Calculated properties

formula  space group  functional  net moment [μB/formula unit]
Co₅Pd  P-3m1, trigonal  optPBE-vdW  8.65